Calculated properties

LuFePoO$_{6}$ in P$\bar{3}$1c was studied in r2SCAN+U, where its unit cell volume equals 229.5 Å³, its number of formula units Z equals 2 and its volume per atom equals 12.75 Å³.
Within PET-OMat-S (machine-learned potential), the vanadium cobalt silicide VCo$_{2}$Si$_{3}$ in R3m is found to have a volume of the conventional unit cell (hexagonal axes) of 235.2 Å³, a number of formula units Z of 3 and a volume per atom of 13.07 Å³.
intermetallic TiIrCu$_{4}$ in F$\bar{4}$3m was studied in LDA, where its unit-cell volume (Z = 4) equals 286.6 Å³ and its volume per atom equals 11.94 Å³.
Within PET-MAD-S 1.6+D3(BJ) (machine-learned potential), Cs2PdF3Cl in Amm2 is found to have a cell volume of 354.2 Å³, a number of formula units Z of 2 and a volume per atom of 25.30 Å³.
Within vdW-DF3-opt2, ordered Ga$_{2}$SiAsTe$_{0.5}$Se$_{1.5}$ in P3m1 is found to have a cell volume of 299.4 Å³ and a number of atoms in the cell of 12.
Fe2Ga in P21/m was studied in r2SCAN, where its conventional cell volume (Z = 2) equals 74.96 Å³.
Within PBEsol, LaEr2Al in P4/mmm is found to have a volume of the unit cell of 111.6 Å³ and a number of atoms in the cell of 4.
Rb$_{2}$Cr$_{2}$Te$_{2}$S in P2/m was studied in r2SCAN+rVV10, where its conventional cell volume (14 atoms) equals 410.8 Å³ and its volume per atom equals 29.34 Å³.
UMoO5 in Pcca was studied in r2SCAN+U, where its volume of the conventional unit cell (Z = 4) equals 391.7 Å³ and its volume per atom equals 13.99 Å³.
ordered Mg$_{0.4}$Zn$_{0.6}$S$_{0.2}$Te$_{0.8}$ in R3m was studied in LDA, where its cell volume V (hexagonal axes) equals 827.5 Å³, its number of atoms in the cell equals 30 and its volume per atom equals 27.58 Å³.
intermetallic ScAg$_{2}$Ga$_{2}$ in I4/mmm was studied in PBEsol, where its conventional cell volume (Z = 2) equals 180.1 Å³.
Within r2SCAN+rVV10, C12H12ClNO2S3 in P-1 is found to have a volume of the conventional unit cell (62 atoms) of 698.1 Å³.
Within r2SCAN+rVV10, the cesium molybdenum telluride CsMo$_{3}$Te$_{3}$ in P6$_{3}$/m is found to have a unit cell volume (14 atoms) of 409.1 Å³ and a volume per atom of 29.22 Å³.
CsBO$_{2}$ in Pnma was studied in r2SCAN+rVV10, where its unit cell volume equals 285.4 Å³, its number of formula units Z equals 4 and its volume per atom equals 17.84 Å³.
the titanium aluminum ruthenium nitride Ti$_{2}$AlRuN$_{4}$ in P$\bar{6}$m2 was studied in r2SCAN, where its unit-cell volume (Z = 1) equals 76.59 Å³.
Within PBEsol, intermetallic PtGa$_{4}$ in Ccce is found to have a cell volume (20 atoms) of 350.6 Å³.
Y$_{2}$C$_{3}$N$_{6}$ in R$\bar{3}$c was studied in r2SCAN, where its volume of the unit cell (hexagonal axes) equals 1071 Å³ and its number of atoms in the cell equals 66.
the cesium bismuth cadmium telluride CsBiCdTe$_{3}$ in Cmcm was studied in HSE06, where its cell volume (24 atoms) equals 944.4 Å³.
Within r2SCAN, Y2Cu2CdTe5 in R3m is found to have a unit cell volume (hexagonal axes) of 887.1 Å³, a number of atoms in the cell of 30 and a volume per atom of 29.57 Å³.
Within PBE, Al$_{3}$InP$_{2}$AsSb in Pmm2 is found to have a unit cell volume of 200.1 Å³ and a number of formula units Z of 1.
W$_{2}$SeTe$_{3}$ in P3m1 was studied in rev-vdW-DF2, where its volume of the conventional unit cell equals 145.9 Å³, its number of formula units Z equals 1 and its volume per atom equals 24.31 Å³.
Within r2SCAN, the thallium aluminum telluride TlAl$_{3}$Te$_{5}$ in P2$_{1}$3 is found to have a unit cell volume of 1171 Å³ and a number of formula units Z of 4.
Within r2SCAN, intermetallic La$_{3}$Co$_{2}$Ni$_{4}$ in C2/m is found to have a unit cell volume (Z = 2) of 350.1 Å³.
intermetallic ZrInZn$_{2}$ in P4/mmm was studied in LDA, where its unit cell volume (Z = 1) equals 68.67 Å³.
Ba$_{3}$Tb$_{2}$P$_{4}$S$_{16}$ in Pbcn was studied in vdW-DF3-opt2, where its conventional cell volume (Z = 4) equals 2440 Å³.
Within EAM (force field), intermetallic Ta$_{7}$Pt$_{6}$ in R$\bar{3}$m is found to have a conventional cell volume (hexagonal axes) of 676.0 Å³, a number of atoms in the cell of 39 and a volume per atom of 17.33 Å³.
intermetallic Mg$_{2}$GaAl$_{2}$ in P2/m was studied in MS-B86bl, where its cell volume V equals 95.23 Å³ and its number of atoms in the cell equals 5.
Within r2SCAN, Y4Ag3Cd in P4/mmm is found to have a volume of the unit cell of 194.9 Å³ and a number of formula units Z of 1.
Ba2CuTeO6 in C2/m was studied in HSEsol, where its unit cell volume (Z = 4) equals 549.2 Å³.
Sc8As3Te4Se in R-3m was studied in r2SCAN, where its cell volume V (hexagonal axes) equals 1101 Å³ and its number of atoms in the cell equals 48.
intermetallic Mg$_{4}$HfAg in P4/mmm was studied in TM, where its cell volume equals 121.1 Å³ and its number of formula units Z equals 1.
Within r2SCAN, Ga8P3As5 in P2 is found to have a cell volume V of 348.1 Å³, a number of atoms in the cell of 16 and a volume per atom of 21.75 Å³.